Simulation summary

Compound & Space group & Functional & Remark & Result \\
\hline
Ca2Pd4BiSb3 & P-4m2, No. 115 & r2SCAN & - & Sb 5s orbital occupancy per atom 1.7; occupied Sb 5s band centre relative to EF -9.77 eV; Sb 5p orbital occupancy per atom 3.8; occupied Sb 5p band centre relative to EF -3.32 eV \\
InP5 & Pmc2_1, No. 26 & r2SCAN + SOC & The undoped crystal's own electrons and holes change the coefficient by 10 μV/K or more up to 10¹⁸ per cm³ at 600 K and up to 10¹⁹ at 900 K, and the second set's often at heavier doping and lower temperature too. Those values hang on the gap, and on giving electrons and holes the same relaxation time. r2SCAN usually makes a gap too narrow. HSE06 gives these bands a gap of 0.90 eV & undoped electrical conductivity over relaxation time at 300 K 9.5e-06 ×10¹⁸ per Ω m s; undoped electrical conductivity over relaxation time at 600 K 0.014 ×10¹⁸ per Ω m s; undoped electrical conductivity over relaxation time at 900 K 0.20 ×10¹⁸ per Ω m s \\
La2TiAu3Al4 & P-4m2, No. 115 & r2SCAN & - & Au 5d orbital occupancy per atom 9.5; occupied Au 5d band centre relative to EF -5.35 eV; Al 3p orbital occupancy per atom 2.4; occupied Al 3p band centre relative to EF -2.59 eV \\
Mo3Cr2MnB4 & Amm2, No. 38 & r2SCAN & - & plasma energy 2.20 eV; RMS Fermi velocity 2.04 ×10⁵ m/s; ρ0λ product 23.1 ×10⁻¹⁶ Ω m²; minimum unscreened plasma frequency 1.90 eV; highest plasma frequency ωp in any direction 2.43 eV; resistivity scaling figure of merit ρλ for the best axis 19.1 ×10⁻¹⁶ Ω m² \\